Calculated properties

When Mg4Au3As (R-3m) is calculated with r2SCAN, the spectral width of the hyperbolic regime is 0.00 eV and the interband ε_2 averaged over 800–2500 nm is 54. We ran r2SCAN on LaPd2Sn2 (P21/m, monoclinic) and found that its spectral width of the hyperbolic regime is 0.00 eV and its interband ε_2 averaged over 800–2500 nm is 29. When Mg4HfIn7 (P-3m1) is calculated with r2SCAN, the spectral width of the hyperbolic regime is 0.13 eV and the interband ε_2 averaged over 800–2500 nm is 81. We ran r2SCAN on La3Mg2Al7 (R-3m, rhombohedral) and found that its spectral width of the hyperbolic regime is 0.00 eV and its interband ε_2 averaged over 800–2500 nm is 54. We ran r2SCAN on YMg5Pd (Cmcm) and found that its spectral width of the hyperbolic regime is 0.00 eV and its interband ε_2 averaged over 800–2500 nm is 62. When LaYZn2Ga2 (P3m1, trigonal) is calculated with r2SCAN, the spectral width of the hyperbolic regime is 0.00 eV and the interband ε_2 averaged over 800–2500 nm is 35. When TiPtZn (P-3m1, trigonal) is calculated with r2SCAN, the spectral width of the hyperbolic regime is 0.00 eV and the interband ε_2 averaged over 800–2500 nm is 50. When Ca2Pt3AgGa4 (P-4m2, tetragonal) is calculated with r2SCAN, the spectral width of the hyperbolic regime is 0.00 eV and the interband ε_2 averaged over 800–2500 nm is 47.